r²SCAN50 predicts that K2SnWO6 [Fm-3m, No. 225] has a calculated band-gap energy of 7.87 eV.

HSE06 gives Na4BaP2 [R-3m, No. 166] a calculated band-gap energy of 1.60 eV.

HSE06 predicts that Co4PtNi [P6/mmm, No. 191] (under 6 GPa) has a calculated band-gap energy of 0.00 eV.

r2SCAN predicts that Bi5Fe2O12 [C2/m, No. 12] has a calculated band-gap energy of 0.00 eV.